crystal	symmetry	functional	bulk modulus [GPa]	lab value
SrNi3Zn2	P6/mmm	r2SCAN meta-GGA	105	-
Ti4NbGe3	I4/mcm, #140	r2SCAN meta-GGA	148	-
PbFCl-type calcium hydride chloride	-	r2SCAN meta-GGA	44	-
BeZn3Se4	I-42m, #121	DFT (PBEsol)	68	-
Rb2PdF5	P4/mmm, #123	r2SCAN meta-GGA	24	-
BaPb3	R-3m	r2SCAN meta-GGA	32	-
Sc3PbO	Pm-3m, #221	r²SCAN+rVV10	106	-
Ti2TaSn	Fm-3m, #225	r2SCAN meta-GGA	133	-
SrCaS2	P4/mmm, #123	r2SCAN meta-GGA	56	-
sodium plumbite	Pbcn, #60	r2SCAN meta-GGA	34	-
Ag6MgF8	R-3, #148	r2SCAN meta-GGA	78	-
Ta2Pd3Se8	Pbam	r2SCAN meta-GGA	25	-
La2NSe	R-3m, #166	r2SCAN meta-GGA	95	-
Ni3Ga2Al	P-3m1, #164	r2SCAN meta-GGA	177	-
K2HgSnSe4	I-42m	DFT (PBEsol)	22	-
Sr2Ca3Ga5Si5	P-6m2, #187	r2SCAN meta-GGA	60	-
Rh2(SeO3)3	P63/m	r2SCAN meta-GGA	41	-
ZnGa7	Fm-3m, #225	r2SCAN meta-GGA	60	-
RbCa2TaO5	Immm, #71	SevenNet-l3i5 (machine-learned potential)	110	-
Sc8IrZn2	C2/m, #12	r2SCAN meta-GGA	75	-
MnPtSbO6	Pc	r²SCAN+U	216	-
Li4MgZr15N20	P4/m	r2SCAN meta-GGA	241	-
ScTaB4	P6/mmm	r2SCAN meta-GGA	252	-
lanthanum niobate	I41/amd, #141	r²SCAN+rVV10	120	LaNbO4 (C2/c): bulk modulus = 111 GPa
La5Ga2Te	I4/mcm, #140	r2SCAN meta-GGA	42	-
Pd6InAs	P4/mmm, #123	r2SCAN meta-GGA	167	-
CrMn4C2	C2/c, #15	r2SCAN meta-GGA	142	-
TaNb6Pt	Pm-3, #200	r2SCAN meta-GGA	199	-
CaAlGe	P63/mmc, #194	r2SCAN meta-GGA	54	-
Mg2MnNbO6	P1, #1	r²SCAN+U	167	-
LiErS2	R-3m, #166	r²SCAN+rVV10	56	-
Ba2ZrO4	Pbam, #55	r2SCAN meta-GGA	105	-